CaSnO3 in Pnma by r²SCAN, at 300 K with vibrations => cell volume V 250.2 Å³, number of atoms in the cell 20, volume per atom 12.51 Å³